Computed values

Ca2AlSi3 (space group Imm2) by PET-OMat-S (machine-learned potential) => heat of formation -0.4 eV atom⁻¹
ErPt2 deposited on AlN (000-1) by DFT-r2SCAN => interface energy 1.58 J m⁻²
In25.4Si7.9Zn6.3O60.3 glass by r2SCAN with HSE06's shift (remark: a learned potential made the glass) => RI at 633 nm 1.984
Si–Zr–O–N glass (32.3 at.% Si, 7.6 at.% Zr, 21.1 at.% O and 39.1 at.% N) by r2SCAN+rVV10 (remark: a learned potential made the glass) => harmonic c_V at 500 K 0.796 J/(g K), harmonic c_V at 600 K 0.848 J/(g K)
HgSnSe2 (space group No. 160), free-standing 2D crystal, layer count 2 by DFT (LDA) => cleaving energy 0.3 J m⁻²
Mn2(BO3)F (space group Pnma) by r2SCAN+U => density of states effective mass for electrons 0.47 m0, 300 K effective density of conduction-band states N_C 8.1e+18 cm⁻³, energy of the next same-spin conduction band above the lowest conduction band 1.20 eV, hole effective mass m_h* 2.7 m0, density of states effective mass of holes 6.0 m0, valence-band effective DOS at 300 K 3.7e+20 cm⁻³
BaNpO4(OH)·H2O (space group P-1) by DFT-r2SCAN => electron occupation of the 5p subshell per barium atom 5.9, occupied Ba 5p band centre relative to the VBM -10.21 eV, electron occupation of the 6d subshell per neptunium atom 1.7, occupied Np 6d band centre relative to the VBM -3.04 eV, electron occupation of the 5f subshell per neptunium atom 3.6, occupied Np 5f band centre relative to the VBM -1.73 eV
GaGeSe (space group R-3m), electrons by HSE06 + SOC => S (300 K, doping 1e+18 cm⁻³) -220 μV K⁻¹, S (300 K, doping 1e+19 cm⁻³) -75 μV K⁻¹